BaAgBe2Cl8 (space group R-3) by DFT (r2SCAN) -> unit-cell volume (hexagonal axes) 812.2 Å³, number of atoms in the cell 36
Ba<sub>2</sub>IrScO<sub>6</sub> (space group I4/mmm) by DFT (r2SCAN) -> unit-cell volume 272.2 Å³, number of atoms in the cell 20, volume per atom 13.61 Å³
PtAg<sub>3</sub> (space group Pmmm) by DFT (LDA) -> unit-cell volume 62.75 Å³, number of formula units Z 1
InGa2Sb3 (space group Imm2) by PET-OMAD-S (machine-learned potential) -> unit-cell volume (12 atoms) 365.3 Å³